Calculated properties

| formula | space group | system | functional | remark | result |
|---|---|---|---|---|---|
| BaSrMgBi<sub>2</sub> | Cmc2<sub>1</sub>, orthorhombic | CB electrons | HSE06 + SOC | - | maximum PF/τ at room temperature 3.4 ×10¹⁰ W/(m K² s); maximum PF/τ at 600 K 9.9 ×10¹⁰ W/(m K² s); maximum PF/τ at 900 K 17 ×10¹⁰ W/(m K² s) |
| Cu<sub>2</sub>HgGeSe<sub>3</sub>S | Cm, monoclinic | CB electrons | HSE06 + SOC | - | maximum PF/τ at room temperature 1.8 ×10¹⁰ W/(m K² s); maximum PF/τ at 600 K 7.3 ×10¹⁰ W/(m K² s); maximum PF/τ at 900 K 16 ×10¹⁰ W/(m K² s) |
| BaTa2O6 | Pmma | holes | HSE06 + SOC | - | maximum PF/τ at room temperature 18 ×10¹⁰ W/(m K² s); maximum PF/τ at 600 K 31 ×10¹⁰ W/(m K² s); maximum PF/τ at 900 K 40 ×10¹⁰ W/(m K² s) |
| caesium cadmium bromide | P6<sub>3</sub>/mmc, hexagonal | hole carriers | HSE06 + SOC | - | maximum PF/τ at room temperature 14 ×10¹⁰ W/(m K² s); maximum PF/τ at 600 K 25 ×10¹⁰ W/(m K² s); maximum PF/τ at 900 K 30 ×10¹⁰ W/(m K² s) |
| zinc-blende ZnS | F-43m | holes | HSE06 + SOC | - | maximum PF/τ at room temperature 17 ×10¹⁰ W/(m K² s); maximum PF/τ at 600 K 48 ×10¹⁰ W/(m K² s); maximum PF/τ at 900 K 85 ×10¹⁰ W/(m K² s) |
| pyrite-type ZnSe2 | Pa-3 | holes | r2SCAN + SOC | The undoped crystal's own electrons and holes change the coefficient by 10 μV/K or more up to 10¹⁸ per cm³ at 900 K, and the second set's often at heavier doping and lower temperature too. Those values hang on the gap, and on giving electrons and holes the same relaxation time. r2SCAN usually makes a gap too narrow. HSE06 gives these bands a gap of 1.64 eV | maximum PF/τ at room temperature 16 ×10¹⁰ W/(m K² s); maximum PF/τ at 600 K 41 ×10¹⁰ W/(m K² s); maximum PF/τ at 900 K 67 ×10¹⁰ W/(m K² s) |
| La<sub>2</sub>GeMoO<sub>8</sub> | I-4, tetragonal | CB electrons | r2SCAN + SOC | - | maximum PF/τ at room temperature 8.7 ×10¹⁰ W/(m K² s); maximum PF/τ at 600 K 12 ×10¹⁰ W/(m K² s); maximum PF/τ at 900 K 13 ×10¹⁰ W/(m K² s) |
| β-Zr<sub>2</sub>N<sub>2</sub>S | - | CB electrons | HSE06 + SOC | - | maximum PF/τ at room temperature 6.0 ×10¹⁰ W/(m K² s); maximum PF/τ at 600 K 16 ×10¹⁰ W/(m K² s); maximum PF/τ at 900 K 29 ×10¹⁰ W/(m K² s) |
| lautite (CuAsS) | Pnma, orthorhombic | hole carriers | r2SCAN + SOC | The undoped crystal's own electrons and holes change the coefficient by 10 μV/K or more up to 10¹⁹ per cm³ at 300 K, up to 10²⁰ at 600 K and up to 10²⁰ at 900 K, and the second set's often at heavier doping and lower temperature too. Those values, of which some even have their sign reversed, hang on the overlap, and on giving electrons and holes the same relaxation time. r2SCAN can close a real gap. HSE06 gives these bands a gap of 0.57 eV | peak thermoelectric power factor per relaxation time at 600 K for a thermopower magnitude of 100 μV/K or more 18 ×10¹⁰ W/(m K² s) |
| Ba2ZnBiP | P21/m | holes | HSE06 + SOC | - | maximum PF/τ at room temperature 3.4 ×10¹⁰ W/(m K² s); maximum PF/τ at 600 K 11 ×10¹⁰ W/(m K² s); maximum PF/τ at 900 K 17 ×10¹⁰ W/(m K² s) |
| Ga<sub>2</sub>SiTe | I-42d, tetragonal | CB electrons | HSE06 + SOC | - | maximum PF/τ at room temperature 23 ×10¹⁰ W/(m K² s); maximum PF/τ at 600 K 73 ×10¹⁰ W/(m K² s); maximum PF/τ at 900 K 140 ×10¹⁰ W/(m K² s) |
| MgHgTe2 | Pmn21 | holes | HSE06 + SOC | - | maximum PF/τ at room temperature 7.1 ×10¹⁰ W/(m K² s); maximum PF/τ at 600 K 17 ×10¹⁰ W/(m K² s); maximum PF/τ at 900 K 27 ×10¹⁰ W/(m K² s) |
| KNa<sub>2</sub>AuO<sub>2</sub> | Pnnm, orthorhombic | hole carriers | r2SCAN + SOC | The holes are so heavy that they may hop rather than move in bands, which the calculation assumes | maximum PF/τ at room temperature 6.6 ×10¹⁰ W/(m K² s); maximum PF/τ at 600 K 5.5 ×10¹⁰ W/(m K² s); maximum PF/τ at 900 K 4.8 ×10¹⁰ W/(m K² s) |
| Sr<sub>3</sub>Ta<sub>2</sub>O<sub>8</sub> | R-3m, rhombohedral | CB electrons | r2SCAN + SOC | - | maximum PF/τ at room temperature 2.8 ×10¹⁰ W/(m K² s); maximum PF/τ at 600 K 7.7 ×10¹⁰ W/(m K² s); maximum PF/τ at 900 K 14 ×10¹⁰ W/(m K² s) |
| rhombohedral barium bismuthate | R-3, rhombohedral | CB electrons | HSE06 + SOC | - | peak thermoelectric power factor per relaxation time at 600 K for a thermopower magnitude of 100 μV/K or more 20 ×10¹⁰ W/(m K² s) |
| indium monosulfide | I4/mmm, tetragonal | hole carriers | r2SCAN + SOC | The undoped crystal's own electrons and holes change the coefficient by 10 μV/K or more up to 10¹⁹ per cm³ at 600 K and up to 10²⁰ at 900 K, and the second set's often at heavier doping and lower temperature too. Those values, of which some even have their sign reversed, hang on the gap, and on giving electrons and holes the same relaxation time. r2SCAN usually makes a gap too narrow. HSE06 gives these bands a gap of 0.63 eV | maximum PF/τ at room temperature 9.2 ×10¹⁰ W/(m K² s); maximum PF/τ at 600 K 30 ×10¹⁰ W/(m K² s); maximum PF/τ at 900 K 62 ×10¹⁰ W/(m K² s) |
| silver plumbite | C2/c, monoclinic | hole carriers | HSE06 + SOC | - | maximum PF/τ at room temperature 18 ×10¹⁰ W/(m K² s); maximum PF/τ at 600 K 37 ×10¹⁰ W/(m K² s); maximum PF/τ at 900 K 49 ×10¹⁰ W/(m K² s) |
| AgGaTeS | Cc, monoclinic | CB electrons | r2SCAN + SOC | - | peak thermoelectric power factor per relaxation time at 900 K for a thermopower magnitude of 100 μV/K or more 6.8 ×10¹⁰ W/(m K² s) |
| indium tantalate | C2/m, monoclinic | CB electrons | r2SCAN + SOC | - | maximum PF/τ at room temperature 3.3 ×10¹⁰ W/(m K² s); maximum PF/τ at 600 K 8.4 ×10¹⁰ W/(m K² s); maximum PF/τ at 900 K 14 ×10¹⁰ W/(m K² s) |
| SrAg<sub>2</sub>Se<sub>2</sub> | P-3m1, trigonal | CB electrons | HSE06 + SOC | - | maximum PF/τ at room temperature 1.5 ×10¹⁰ W/(m K² s); maximum PF/τ at 600 K 4.2 ×10¹⁰ W/(m K² s); maximum PF/τ at 900 K 7.5 ×10¹⁰ W/(m K² s) |
| Hf<sub>2</sub>Pt<sub>2</sub>GaSb | I-42d, tetragonal | hole carriers | HSE06 + SOC | - | maximum PF/τ at room temperature 7.9 ×10¹⁰ W/(m K² s); maximum PF/τ at 600 K 21 ×10¹⁰ W/(m K² s); maximum PF/τ at 900 K 32 ×10¹⁰ W/(m K² s) |
| 21R-silicon carbide | R3m, rhombohedral | CB electrons | HSE06 + SOC | - | maximum PF/τ at room temperature 11 ×10¹⁰ W/(m K² s); maximum PF/τ at 600 K 23 ×10¹⁰ W/(m K² s); maximum PF/τ at 900 K 39 ×10¹⁰ W/(m K² s) |
| TiNbSbO<sub>6</sub> | P-1, triclinic | CB electrons | HSE06 + SOC | - | maximum PF/τ at room temperature 27 ×10¹⁰ W/(m K² s); maximum PF/τ at 600 K 34 ×10¹⁰ W/(m K² s); maximum PF/τ at 900 K 34 ×10¹⁰ W/(m K² s) |
| monoclinic barium magnesium disilicate | - | hole carriers | HSE06 + SOC | - | maximum PF/τ at room temperature 7.7 ×10¹⁰ W/(m K² s); maximum PF/τ at 600 K 11 ×10¹⁰ W/(m K² s); maximum PF/τ at 900 K 12 ×10¹⁰ W/(m K² s) |
| AsSe<sub>2</sub> | C2, monoclinic | CB electrons | HSE06 + SOC | - | maximum PF/τ at room temperature 11 ×10¹⁰ W/(m K² s); maximum PF/τ at 600 K 29 ×10¹⁰ W/(m K² s); maximum PF/τ at 900 K 42 ×10¹⁰ W/(m K² s) |
| YIn(PO<sub>4</sub>)<sub>2</sub> | I-4m2, tetragonal | hole carriers | HSE06 + SOC | - | maximum PF/τ at room temperature 14 ×10¹⁰ W/(m K² s); maximum PF/τ at 600 K 37 ×10¹⁰ W/(m K² s); maximum PF/τ at 900 K 49 ×10¹⁰ W/(m K² s) |
| Zn<sub>3</sub>WN<sub>4</sub> | I-42m, tetragonal | hole carriers | HSE06 + SOC | - | maximum PF/τ at room temperature 25 ×10¹⁰ W/(m K² s); maximum PF/τ at 600 K 56 ×10¹⁰ W/(m K² s); maximum PF/τ at 900 K 74 ×10¹⁰ W/(m K² s) |
| tetragonal Rb2TeBr6 | I4/m | holes | r2SCAN + SOC | - | maximum PF/τ at room temperature 17 ×10¹⁰ W/(m K² s); maximum PF/τ at 600 K 24 ×10¹⁰ W/(m K² s); maximum PF/τ at 900 K 24 ×10¹⁰ W/(m K² s) |
| SrBiVO5 | P-1 | holes | r2SCAN + SOC | - | maximum PF/τ at room temperature 8.9 ×10¹⁰ W/(m K² s); maximum PF/τ at 600 K 16 ×10¹⁰ W/(m K² s); maximum PF/τ at 900 K 17 ×10¹⁰ W/(m K² s) |
| InGeTe<sub>3</sub> | P-31m, trigonal | hole carriers | HSE06 + SOC | - | peak thermoelectric power factor per relaxation time at room temperature for a thermopower magnitude of 100 μV/K or more 4.2 ×10¹⁰ W/(m K² s) |
| silicon pyrophosphate | P2<sub>1</sub>/c, monoclinic | hole carriers | HSE06 + SOC | - | maximum PF/τ at room temperature 9.4 ×10¹⁰ W/(m K² s); maximum PF/τ at 600 K 20 ×10¹⁰ W/(m K² s); maximum PF/τ at 900 K 28 ×10¹⁰ W/(m K² s) |
| BaLa<sub>2</sub>O<sub>4</sub> | Fd-3m, cubic | hole carriers | HSE06 + SOC | - | maximum PF/τ at room temperature 25 ×10¹⁰ W/(m K² s); maximum PF/τ at 600 K 29 ×10¹⁰ W/(m K² s); maximum PF/τ at 900 K 27 ×10¹⁰ W/(m K² s) |